Calculated properties

Dy3Co2Ge4 (C2/m, no. 12)
functional: DFT (r2SCAN)
energy above hull: 12 meV/atom
states at Fermi level: 0.46 per eV per atom
unenhanced Sommerfeld coefficient: 9.81 mJ/(mol K²)
density: 8.87 g/cm³
net moment without 4f moments: 0.00 μB per formula unit

K7N12Cl (R-3)
functional: DFT (r2SCAN)
energy above hull: 44 meV/atom
cohesive energy: 3.60 eV/atom
states at Fermi level: 0.40 per eV per atom
unenhanced Sommerfeld coefficient: 19.0 mJ/(mol K²)
density: 1.89 g/cm³